Computed values

Task: estimate the hybrid DFT (HSE06) result for BiCaO2I (space group I4mm, #107).
Answer: conventional cell volume (10 atoms) 215.9 Å³ and volume per atom 21.59 Å³

Task: estimate the DFT (r2SCAN) result for CsCl-type CdLu (space group Pm-3m, #221).
Answer: conventional cell volume (Z = 1) 48.36 Å³

Q: What does DFT (r2SCAN) give for GaNaSiO4 (space group P63, #173)?
A: The conventional cell volume is 543.1 Å³, the number of formula units Z is 6 and the volume per atom is 12.93 Å³.

Q: What does PET-MAD-S 1.6 (machine-learned potential) give for Ta3ZrSi4 (space group Pmm2, #25)?
A: The conventional cell volume is 131.7 Å³, the number of formula units Z is 1 and the volume per atom is 16.46 Å³.

Q: What does DFT (r2SCAN) give for Ni12Ca (space group I4/mmm, #139)?
A: The conventional cell volume is 309.1 Å³ and the number of atoms in the cell is 26.

Task: estimate the DFT (r2SCAN) result for InRbS2 (space group I-4m2, #119).
Answer: conventional cell volume (8 atoms) 220.9 Å³

Task: estimate the GFN1-xTB (tight binding) result for SnSi4CGe4 (space group Cm).
Answer: conventional cell volume 411.3 Å³ and number of formula units Z 2

Q: What does MACE-MPA-0 (machine-learned potential) give for monoclinic yttrium orthoniobate?
A: The conventional cell volume is 308.8 Å³ and the number of atoms in the cell is 24.

Q: What does PET-MAD-S 1.6 (machine-learned potential) give for AlInCaF6 (space group P312, #149)?
A: The conventional cell volume is 151.5 Å³ and the number of atoms in the cell is 9.

Task: estimate the DFT (r2SCAN) result for Cd3Mg2Te5 (space group I-4m2, #119).
Answer: conventional cell volume 693.2 Å³ and number of atoms in the cell 20

Task: estimate the PET-OMat-S (machine-learned potential) result for Co3Ti3Ge2Si (space group P-62m, #189).
Answer: conventional cell volume (Z = 1) 121.2 Å³ and volume per atom 13.47 Å³

Task: estimate the DFT (r2SCAN) result for Ga4InPN3Sb (space group Cm, #8).
Answer: conventional cell volume (Z = 2) 332.3 Å³

Q: What does DFT (r2SCAN) give for InPt5EuP2 (space group P4/mmm, #123)?
A: The conventional cell volume is 149.6 Å³ and the number of atoms in the cell is 9.

Q: What does DFT (r2SCAN) give for Pd2H3 (space group R-3c)?
A: The conventional cell volume (hexagonal axes, Z = 6) is 239.4 Å³.

Task: estimate the SevenNet-l3i5 (machine-learned potential) result for ScHf3Al12 (space group P4mm).
Answer: conventional cell volume (16 atoms) 276.9 Å³ and volume per atom 17.31 Å³

Task: estimate the r2SCAN+D3 result for NiGd (space group Cmcm, #63).
Answer: conventional cell volume 159.1 Å³, number of atoms in the cell 8 and volume per atom 19.89 Å³